Simulation summary

Rb2MnI4 (I4/mmm), -1.5% biaxial strain in the (001) plane; r2SCAN+rVV10; theoretical band gap: 2.82 eV
C9H11MnN9O2 (C2/c); r2SCAN+rVV10; effective density of states for holes at T = 300 K: 6.6e+20 cm⁻³; ΔE to next VB (same spin): 0.03 eV; energy distance to the opposite-spin VBM: 1.24 eV
L12 TiPt3 (Pm-3m), at 300 K; DFT-r2SCAN (remark: metallic, and in good metals electrons carry most of the heat; the lattice part leaves out scattering by electrons, so may be too high); electronic thermal conductivity from the Wiedemann–Franz law at 300 K: 51 W/m-K; phononic part of the thermal conductivity: 6.1 W/m-K; κ_lat without phonon-isotope scattering: 6.1 W/m-K; phonon thermal conductivity κ_ph in grains of size 100 nm: 4.8 W/m-K; lattice heat diffusivity: 2.3 mm²/s; isochoric heat capacity Cv: 2.64 MJ/(m³ K); C_v-weighted anharmonic phonon linewidth as % of frequency: 1.4
CuFeCr4Se4S4 (F-43m); DFT-r2SCAN; E_hull: 22 meV atom⁻¹; cohesive energy: 3.99 eV per atom; ρ: 4.83 g cm⁻³
vertical ZrSeS/WSe2 heterostructure of monolayers; r2SCAN+rVV10 with HSE06 band edges; conduction band step from WSe2 to ZrSeS: -1.32 eV
Ca4O3F2 (C2/m), p-type transport; r2SCAN+SOC; maximum PF/τ at 300 K: 12 ×10¹⁰ W/(m K² s); maximum PF/τ at 600 K: 25 ×10¹⁰ W/(m K² s); maximum PF/τ at 900 K: 30 ×10¹⁰ W/(m K² s)
La8Zn2Sn (C2/m); DFT-r2SCAN; elastic constant C44: 18.3 GPa; elastic constant C55: 12.1 GPa; elastic constant C66: 23.5 GPa; elastic constant C15: -1.7 GPa; elastic constant C25: 1.0 GPa; elastic constant C35: -0.7 GPa
EuTiO3 (Pm-3m); DFT-r2SCAN; ε_2^inter(3 eV): 0.31; ε_2^inter(5 eV): 7.4
Ta4SnGeC2 (P-6m2); DFT-r2SCAN; Ge 4s PDOS per atom integrated over occupied states: 1.4; E_F-referenced center of mass of the occupied Ge 4s partial DOS: -9.31 eV; Ge 4p PDOS per atom integrated over occupied states: 2.9; E_F-referenced center of mass of the occupied Ge 4p partial DOS: -3.52 eV; C 2p PDOS per atom integrated over occupied states: 3.3; E_F-referenced center of mass of the occupied C 2p partial DOS: -5.32 eV
ZrPtIn (P-62m); DFT-r2SCAN; bulk modulus: 153 GPa
ZrTa2Nb6 (C2/m); DFT-r2SCAN; average Bader charge of Zr: 0.91 e; average Bader charge of Ta: -0.30 e; average Bader charge of Nb: -0.05 e
RbTh2(PO4)3 (C2/c); DFT-r2SCAN; m_h* (∥ b): 2.1 m_0; valence-band hole effective mass at an angle of 4° to c: 5.4 m_0; m_h* (4° from a*): 29 m_0
(110) Zr3TiN surface (C2/m), N termination above Ti; DFT-r2SCAN; E_vac − E_F: 3.98 eV
La3AgGeS7 (P6_3); DFT-r2SCAN; band gap E_g neglecting spin-orbit coupling (r2SCAN): 2.29 eV [experiment: band gap = 2.5 eV (hexagonal)]
CoSnF6 (I4/m), spins alternating (110) planes; DFT-r2SCAN; net magnetic moment μ: 0.00 Bohr magnetons per atom
(010) LaCO surface (C2/m), LaCO termination above LaCO; DFT-r2SCAN; Δz of surface O (positive away from the slab center): -0.15 Å; Δz of surface La (positive away from the slab center): -0.16 Å; Δz of surface C (positive away from the slab center): 0.04 Å
Tl2CdBr8 (C2/m); r2SCAN+rVV10; Tl 6s PDOS per atom integrated over occupied states: 1.2; normalized first moment of the occupied Tl 6s projected density of states about the VBM: -5.94 eV; Tl 6p PDOS per atom integrated over occupied states: 1.4; Cd 4d PDOS per atom integrated over occupied states: 10; normalized first moment of the occupied Cd 4d projected density of states about the VBM: -7.27 eV; Br 4p PDOS per atom integrated over occupied states: 5.3
Na2TlMnI6 (R3); r2SCAN+U+rVV10; E_f: -0.91 eV per atom
In2S3 (Cc), -4.5% uniaxial strain along [010], other dimensions held; DFT-HSE06; theoretical direct band gap: 2.757 eV; harmonic mean of the directional hole effective masses: 0.966 m_0; ΔE vs. the undeformed cell: 7.601 meV atom⁻¹; uniaxial tensile stress (negative in compression): -2.031 GPa [experiment: unstrained In2S3 (β, tetragonal, spinel type, I41/amd): smallest direct gap = 2.03 eV]
Ca2ZrTiSi2O10 (P-1), missing Si atom; r2SCAN with HSE06 band edges (remark: further charges may be stable); (3+/4+) defect level above the top of the valence band: 0.52 eV; (3+/4+) defect level below the bottom of the conduction band: 4.50 eV; (1+/3+) defect level above the top of the valence band: 1.76 eV; (1+/3+) defect level below the bottom of the conduction band: 3.25 eV; (0/1+) defect level above the top of the valence band: 1.85 eV; (0/1+) defect level below the bottom of the conduction band: 3.16 eV
CsK2ScP2O8 (P-3m1); DFT-r2SCAN; lowest optical phonon frequency at Γ (imaginary shown as negative): 54.32 cm-1; direction-averaged optical dielectric constant: 2.847; long-wavelength index of refraction (isotropic average): 1.687; optical birefringence (extraordinary minus ordinary): -0.037
TiMoZn2 (P4/mmm); DFT-r2SCAN; Ti 3d PDOS per atom integrated over occupied states: 3.0; E_F-referenced center of mass of the occupied Ti 3d partial DOS: -1.66 eV; Mo 4d PDOS per atom integrated over occupied states: 5.9; E_F-referenced center of mass of the occupied Mo 4d partial DOS: -1.84 eV; Zn 3d PDOS per atom integrated over occupied states: 9.9; E_F-referenced center of mass of the occupied Zn 3d partial DOS: -7.25 eV
BaSrYNbO6 (F-43m); DFT-r2SCAN; mean Ba Bader volume: 22.8 Å3; mean Sr Bader volume: 18.2 Å3; mean Y Bader volume: 11.6 Å3; mean Nb Bader volume: 8.7 Å3; mean O Bader volume: 14.5 Å3
In2SnSb3 (Cc); r2SCAN+rVV10; theoretical band gap including spin-orbit coupling: 0.00 eV